strontium nickel silicide SrNi12Si6 (space group R-3m) | DFT-r2SCAN | ratio of absorption cross-section to particle volume for a small sphere suspended in water at wavelengths of 400 to 700 nm: 21 μm²/μm³ | ratio of absorption cross-section to particle volume for a small sphere suspended in water at wavelengths of 700 to 1350 nm: 6.2 μm²/μm³
Mg2Zr3NiIr2Al (space group Amm2) | DFT-r2SCAN | ratio of absorption cross-section to particle volume for a small sphere suspended in water at wavelengths of 400 to 700 nm: 15 μm²/μm³ | ratio of absorption cross-section to particle volume for a small sphere suspended in water at wavelengths of 700 to 1350 nm: 4.9 μm²/μm³
Sr-Ir-Al compound SrIr3Al2 (space group P6/mmm) | DFT-r2SCAN | ratio of absorption cross-section to particle volume for a small sphere suspended in water at wavelengths of 400 to 700 nm: 25 μm²/μm³ | ratio of absorption cross-section to particle volume for a small sphere suspended in water at wavelengths of 700 to 1350 nm: 3.3 μm²/μm³
Ca-Cu-Zn-Ga compound CaCu4ZnGa2 (space group R-3m) | DFT-r2SCAN | ratio of absorption cross-section to particle volume for a small sphere suspended in water at wavelengths of 400 to 700 nm: 25 μm²/μm³ | ratio of absorption cross-section to particle volume for a small sphere suspended in water at wavelengths of 700 to 1350 nm: 2.2 μm²/μm³
Y-Ir-In compound Y6Ir2In (space group Immm) | DFT-r2SCAN | ratio of absorption cross-section to particle volume for a small sphere suspended in water at wavelengths of 400 to 700 nm: 18 μm²/μm³ | ratio of absorption cross-section to particle volume for a small sphere suspended in water at wavelengths of 700 to 1350 nm: 5.3 μm²/μm³
Mn-Fe-Pd compound Mn2FePd5 (space group I4/mmm) | DFT-r2SCAN | ratio of absorption cross-section to particle volume for a small sphere suspended in water at wavelengths of 400 to 700 nm: 12 μm²/μm³ | ratio of absorption cross-section to particle volume for a small sphere suspended in water at wavelengths of 700 to 1350 nm: 4.5 μm²/μm³
strontium tantalum platinum phosphide Sr2TaPt7P3 (space group I-4m2) | DFT-r2SCAN | ratio of absorption cross-section to particle volume for a small sphere suspended in water at wavelengths of 400 to 700 nm: 14 μm²/μm³ | ratio of absorption cross-section to particle volume for a small sphere suspended in water at wavelengths of 700 to 1350 nm: 5.2 μm²/μm³
LaSb2O6 (space group P-31m) | DFT-r2SCAN | ratio of absorption cross-section to particle volume for a small sphere suspended in water at wavelengths of 400 to 700 nm: 7.0 μm²/μm³ | ratio of absorption cross-section to particle volume for a small sphere suspended in water at wavelengths of 700 to 1350 nm: 3.0 μm²/μm³